DFT results

Calculations on HfNi₂Si₃Ti₂ (space group Pm) with GGA-PBEsol yield a unit cell volume (8 atoms) of 113.1 Å³.
With r²SCAN+D3(BJ), we obtain for B₃InN₄ (space group C2/m) a unit cell volume of 333.0 Å³, a number of atoms in the cell of 32 and a volume per atom of 10.41 Å³.
With DFT-LDA, we obtain for Al₃BN₄ (space group P4̄3m) a conventional cell volume (8 atoms) of 72.52 Å³.
Calculations on Ag3AsS3 (space group R3c) with SevenNet-0 (machine-learned potential) (remark: doubtful: it relaxed to a cell whose proportions differ from the given one's by over 8%) yield a unit cell volume (hexagonal axes, 42 atoms) of 968.5 Å³.
Calculations on aluminum arsenide (space group Pa3̄) with GGA-PBEsol yield a unit cell volume of 335.2 Å³, a number of formula units Z of 8 and a volume per atom of 20.95 Å³.
Calculations on Ba₂GdO₆U (space group Fm3̄m) with r²SCAN+U yield a cell volume of 683.6 Å³, a number of formula units Z of 4 and a volume per atom of 17.09 Å³.
Calculations on Hg5S4Se (space group I4/mmm) with BEEF-vdW yield a unit cell volume (20 atoms) of 462.5 Å³.
With HISS+SOC, we obtain for As₅Ga₃In₃Sb (space group Pmm2) a cell volume V of 312.3 Å³ and a number of atoms in the cell of 12.
Calculations on Ga₂LiPt (space group Fm3̄m) with PW91 yield a conventional cell volume (16 atoms) of 237.3 Å³.
With HSE06 hybrid DFT, we obtain for CGeTi₂ MAX phase a volume of the conventional unit cell (Z = 2) of 104.8 Å³.
With r2SCAN meta-GGA, we obtain for Ca₂Lu₆O₁₂Sr (space group P6̄) a cell volume of 283.7 Å³, a number of atoms in the cell of 21 and a volume per atom of 13.51 Å³.
Calculations on AuCuPd₄Sn₄ (space group C2/m) with HSE12s yield a cell volume (Z = 2) of 381.3 Å³.
Calculations on MgNi₂Sn (space group Fm3̄m) with PET-OMat-S (machine-learned potential) yield a unit cell volume of 234.3 Å³ and a number of atoms in the cell of 16.
With r2SCAN meta-GGA, we obtain for AlInTe₂ (space group I222) a unit cell volume of 499.5 Å³ and a number of formula units Z of 4.
Calculations on AlInO₃ (space group R3̄c) with GGA-PBEsol yield a unit-cell volume (hexagonal axes, Z = 6) of 298.7 Å³.
Calculations on BiPbS₃Tl (space group P2₁/m) with r²SCAN+rVV10 yield a unit cell volume of 319.8 Å³ and a number of formula units Z of 2.
With PET-MAD-S 1.6 (machine-learned potential), we obtain for Ge₃SiTi₂ (space group C2) a cell volume of 184.2 Å³, a number of formula units Z of 2 and a volume per atom of 15.35 Å³.
Calculations on GaIn₂Sb₃ (space group P4̄m2) with PET-OMAD-S (machine-learned potential) yield a volume of the conventional unit cell of 390.1 Å³ and a number of formula units Z of 2.
With r2SCAN meta-GGA, we obtain for B₂Hf₃S₂Zr (space group P3m1) a cell volume V of 128.2 Å³ and a number of formula units Z of 1.
Calculations on NaCuRe2O8 (space group I-4) with GGA-PBEsol yield a conventional cell volume (24 atoms) of 350.6 Å³.
Calculations on KO₄V₂ (space group P2₁/m) with GGA-PBE yield a unit cell volume (Z = 2) of 190.1 Å³.
Calculations on schiavinatoite (BNbO₄) with SevenNet-0 (machine-learned potential) yield a unit cell volume of 221.3 Å³ and a number of formula units Z of 4.
With SevenNet-0 (machine-learned potential), we obtain for ordered Ta₀.₅Nb₀.₅As₁.₂₅P₀.₇₅ (space group P1) a volume of the unit cell of 212.8 Å³, a number of atoms in the cell of 12 and a volume per atom of 17.73 Å³.
Calculations on S₂SeTa (space group P2₁/m) with vdW-DF3-opt2 yield a unit cell volume (Z = 4) of 316.2 Å³.